First-principles data

Within HISS, tetragonal InPt4Pd4 [I4/mmm, tetragonal] is found to have a unit cell volume of 275.1 Å³, a number of atoms in the cell of 18 and a volume per atom of 15.28 Å³.
MgAg3PS [F-43m] was studied in r2SCAN+rVV10, where its unit cell volume (Z = 16) equals 1716 Å³ and its volume per atom equals 17.88 Å³.
Within DFT (LDA), monoclinic Au2SiSe3 [Cc, monoclinic] is found to have a unit cell volume of 528.8 Å³ and a number of atoms in the cell of 24.
rhombohedral In2Zn2O5 [R3m, rhombohedral] was studied in DFT-HSE06, where its unit cell volume (hexagonal axes) equals 348.6 Å³, its number of formula units Z equals 3 and its volume per atom equals 12.91 Å³.